Simulation summary

At the PBEsol level, Sc₄Hf₂TlIn (P4/mmm) (1/1 SL) shows a density of states within about 0.4 eV of the Fermi level of 0.987 states/eV per atom, a shear modulus (Hill average) of 45.48 GPa, a Young's modulus (Hill average) of 114.7 GPa, an elastic constant C11 of 139.6 GPa, an elastic constant C12 of 31.98 GPa and an elastic constant C13 of 69.45 GPa.
According to r²SCAN+rVV10, Mg₂Al₂Te₅ (P-3m1) has a bulk modulus of 32 GPa.
According to r2SCAN, LiCaSb (Pnma) has an energy to give off solid Sb of 3.30 eV per Sb atom.
At the HSE06 level, Mg₃HgO₄ (Pmmm) shows a computed smallest direct gap of 2.670 eV.
At the HSE06 level, CsPuO₂ (R-3m) shows a computed band gap of 0.60 eV.
According to r2SCAN, Sr2B5O9(OH)·H2O (P1) has a bulk modulus of 73 GPa.
At the r2SCAN level, FeNiIr₂ (P4/mmm) shows an energy of formation of -0.10 eV per atom.
According to LDA, CsRbK₂I₄ (P2/m) has a lowest optical phonon at the zone centre (negative if imaginary) of 23.80 cm⁻¹.
According to PBEsol, ZnAl₂SiO₆ (R3) (remark: without LO-TO splitting) has a top optical phonon of 741 cm⁻¹.
At the HSE06 level, Rb₂AgCoO₄ (Amm2) shows a sizes of the largest moments within atomic spheres (Co) of 1.71 μB.
According to r2SCAN, YBiO₄ (I4₁/amd) (under biaxial strain of -1.6% in the (001) plane) (remark: doubtful) has a hole mass (harmonic mean over directions) of 0.807 m_e.
At the r2SCAN level, CuInSiTe₄ (I-4) shows a net moment of 0.00 μB per atom.
According to HSE06, As(Si)-C(Si) in 4H-SiC (remark: at or just beyond a band edge in HSE06) has a transition level above valence band (+1/-1) of 3.15 eV and a transition level below conduction band (+1/-1) of -0.01 eV.
According to r2SCAN, CsAu2 (Immm) has a width of the hyperbolic range of photon energy of 0.87 eV, a chroma C* of 18, a lightness L* of 61, a redness a* of -2, a yellowness b* of 18 and a least plasma energy over polarisations of 0.93 eV.
According to r2SCAN, Li2HfN2 (P-3m1) has a bulk modulus of 146 GPa.
According to r2SCAN, LaSiP3 (P21/c) has a band centre from the valence band top (filled shells, P 3p) of -2.98 eV.
According to r2SCAN, ScGa₇N₈ (Cm) has an elastic constant (C11) of 337 GPa, an elastic constant (C12) of 110 GPa, an elastic constant (C13) of 109 GPa, an elastic constant (C22) of 323 GPa, an elastic constant (C23) of 132 GPa and an elastic constant (C33) of 326 GPa.
According to r²SCAN+rVV10 shifted to the HSE06 gap, K₃TlBr₄ (I4/mmm) has an onset of direct absorption at 1 per μm of 3.99 eV, a computed onset above band gap of 0.02 eV, an onset of direct absorption at 10 per μm of 4.22 eV, a direct absorption at 589 nm of 0.00 per μm and an efficiency of an ideal solar cell 0.5 μm thick by direct absorption of 0.0 %.
According to r2SCAN, La₂Ru₂Sn₂N (C2/m) has an interband ε2 (0.5 eV) of 47, an interband ε2 (0.75 eV) of 33, an interband ε2 (1 eV) of 27, an interband ε2 (1.25 eV) of 22, an interband ε2 (1.5 eV) of 16 and an interband ε2 (2 eV) of 16.
At the r2SCAN level, cubic FeS₂ shows a computed least direct gap of 0.99 eV.
At the r²SCAN with HSE06 band edges level, 6H-SiC(000-1) with a Ti₂In₅ overlayer (remark: this method failed its lab check) shows an electron barrier of 1.47 eV and a hole barrier of 1.44 eV.
According to MACE-MPA-0 (machine-learned potential), Si₄GeSn₃ (Pmm2) (under biaxial strain of +1.6% in the (010) plane) (remark: without LO-TO splitting) has a top optical phonon of 377 cm⁻¹.
At the r2SCAN level, Sr₂SnO₄ (Cmce) shows a hole mass (harmonic mean over directions) of 2.196 m_e.
According to r²SCAN with HSE06 band edges, the Hᵢ defect in Zn₄Se₃S (P-43m) (growth conditions most conducive to defect formation) has a formation energy with Fermi level in mid gap of 1.83 eV.